First-principles data

compound & space group & case & functional & remark & result & lab value \\
\hline
Y$_3$InO & #139 & - & DFT (r2SCAN) & - & magnitude of the O quadrupole coupling constant 2.07 MHz; highest zero-field quadrupole resonance frequency of the O nuclei 0.621 MHz & - \\
Se$_5$S & #5 & - & r²SCAN+rVV10 & - & compression modulus 20 GPa & - \\
C14 CeOs$_2$ & #194 & - & PBEsol with spin–orbit coupling & - & superconducting T$_c$ for a Coulomb pseudopotential of 0.10 2.3 K; superconducting T$_c$ for a Coulomb pseudopotential of 0.16 0.99 K & - \\
Ag$_6$Zn$_4$Al & #63 & - & DFT (r2SCAN) & - & ρ × λ (worst axis) 15.8 ×10⁻¹⁶ Ω m² & - \\
CaBi$_2$F$_8$ & #12 & - & DFT (r2SCAN) & - & electron effective mass in a direction tilted 3 degrees from the perpendicular to the ab plane 0.94 m_0; electron effective mass along the b axis 1.3 m_0; effective electron mass at 3° to the a direction 3.2 m_0 & - \\
CrPt6Cu & P4/mmm & - & DFT (r2SCAN) & - & net magnetization 0.00 μ_B/atom & - \\
HfV$_3$S$_3$Se$_5$ & #156 & - & rVV10 & - & volume per atom 21.1 Å^3/atom & - \\
AsS2 & P21 & interstitial H & r²SCAN+rVV10 with HSE06 band edges & further charges may be stable & 0–0 transition energy for hole capture starting from charge state -1 1.33 eV; relaxation energy for hole capture in charge state -1 0.82 eV; vertical emission energy for radiative hole capture by the -1 state 0.51 eV; emission linewidth at room temperature for hole capture by the -1 charge state 0.49 eV & - \\
C & Fd-3m & Si on C's site & hybrid DFT (HSE06) & shallow levels aren't counted & only stable defect charge 0 e & - \\
Ag$_2$UO$_4$ & #139 & - & DFT (r2SCAN) & doubtful: two programs disagree under PBEsol; without LO-TO splitting & highest-frequency Γ mode without LO–TO splitting 719 1/cm & - \\
RbAuS & #63 & lattice parameters set to CsAuS values & HSE06+BSE & - & E$_B$ of the lowest-lying direct exciton 0.648 eV & - \\
Au & - & - & DFT (r2SCAN) & - & shear modulus of elasticity 19 GPa; tensile modulus 53 GPa & shear modulus 27 GPa (polycrystal, pure, annealed), Young's modulus 78.5 GPa (fcc, hard-drawn metal) \\
Hf$_2$MnCu & #225 & - & DFT (r2SCAN) & - & Hf 5d orbital occupancy per atom 3.2; mean energy of the filled hafnium 5d states measured from the Fermi level -2.16 eV; Mn 3d orbital occupancy per atom 6.0; mean energy of the filled manganese 3d states measured from the Fermi level -1.13 eV; Cu 3d orbital occupancy per atom 9.6; mean energy of the filled copper 3d states measured from the Fermi level -3.64 eV & - \\
CdZn3Se4 & P-43m & Cd vacancy, in the growth that favours it most & r²SCAN with HSE06 band edges & further charges may be stable & formation energy ΔE$_f$ with the Fermi level at the center of the bandgap 1.32 eV & - \\
Ti$_5$Co$_4$Al & #123 & biaxially strained by -2% in the (110) plane & PBEsol+DMFT & - & largest long-lived d-shell local moment in the paramagnetic state 0.409 μB; instantaneous d-shell moment (maximum over sites) 1.658 μB; quasiparticle mass enhancement factor m*/m$_b$ 1.487 & - \\
Hf$_2$N & #164 & neutral nitrogen vacancy defect, N-rich & DFT (r2SCAN) & - & E$_{form}$ 4.11 eV & - \\
Cs$_2$RbKCd$_4$P$_4$ & #12 & - & DFT (r2SCAN) & - & volume per atom 30.9 Å^3/atom & - \\
ScNi$_4$Ga & #216 & neutral nickel vacancy defect, periodic cell with 24 atoms & SCAN & - & D(E) averaged from about 0.4 eV below to about 0.4 eV above E$_F$ 0.768 states/eV per atom & - \\
MgScCrS4 & Imma & at 600 K & DFT (r2SCAN) & - & lattice contribution to the thermal conductivity parallel to a 6.4 W/mK; phonon thermal conductivity along b 6.0 W/mK; κ$_{lat}$ (c axis) 6.0 W/mK & - \\
SiC & - & Ge migration by the interstitial mechanism, 3C, charge +4 & RPA+ on r²SCAN's orbitals & this method missed its lab check & three-dimensional diffusion barrier 4.06 eV & - \\
BaHI$_3$O$_9$ & #14 & native barium interstitial, Δμ from equilibrium with the host's decomposition products & r²SCAN with HSE06 band edges & further charges may be stable & formation energy ΔE$_f$ with the Fermi level at the center of the bandgap 4.37 eV & - \\
LaCrSeO$_6$ & #163 & - & hybrid DFT (HSE06) & - & calculated smallest direct band-gap energy E$_g$,dir 3.90 eV & - \\
Li$_2$CaUTe$_4$ & #10 & - & r²SCAN+rVV10 & - & calcium electric field gradient (V$_{zz}$) 0.43 ×10²¹ V/m²; η$_Q$(Ca) 0.34; magnitude of the Ca quadrupole coupling constant 0.427 MHz; highest zero-field quadrupole resonance frequency of the Ca nuclei 0.090 MHz & - \\
PdSb2 & Pa-3 & - & DFT (r2SCAN) & - & distance between the nearest palladium and antimony atoms 2.70 Å & - \\
Pt6Ge2Si & P-62m & - & DFT (r2SCAN) & - & germanium electric field gradient (V$_{zz}$) 8.04 ×10²¹ V/m²; η$_Q$(Ge) 0.00; magnitude of the Ge quadrupole coupling constant 38.1 MHz; highest zero-field quadrupole resonance frequency of the Ge nuclei 6.35 MHz; η$_Q$(Si) 0.00 & - \\
AgHg2InSe3S & Cm & - & DFT-PBEsol & - & volume per atom 27.1 Å^3/atom & - \\
PdAgAu6 & Amm2 & - & DFT (r2SCAN) & - & reflectivity (450 nm) 52 %; reflectivity (550 nm) 56 %; reflectivity (633 nm) 66 %; reflectivity (650 nm) 67 % & - \\
CaAg$_2$SiO$_4$ & #198 & - & hybrid DFT (HSE06) & - & calculated smallest direct band-gap energy E$_g$,dir 1.89 eV; calculated energy gap including spin-orbit interaction 1.82 eV; density 5.23 g/cm^3; signed distance to the hull of all other phases (positive above) 252 meV/atom & - \\
CaHgPb & P63/mmc & - & DFT (r2SCAN) & - & D(E$_F$) with spin-orbit interaction 0.30 per eV per atom & - \\
orthorhombic YbF$_3$ & - & temperature: 300 K & DFT (r2SCAN) & - & κ$_L$ ∥ a (within one 100 nm grain) 3.9 W/mK; κ$_L$ along b in a single 100 nm grain 3.8 W/mK; grain-interior phonon thermal conductivity parallel to c at 100 nm grain size 2.5 W/mK & - \\
Na$_3$Br$_2$Cl & #63 & - & DFT (LDA) & doubtful: it includes the strain energy of another functional's geometry & enthalpy of formation -1.83 eV per atom & - \\
BiGeTe$_3$ & #12 & temperature: 300 K & r²SCAN+rVV10 & - & 50% thermal conductivity accumulation frequency at 100 nm grain size 39 1/cm; 90% thermal conductivity accumulation frequency at 100 nm grain size 114 1/cm & - \\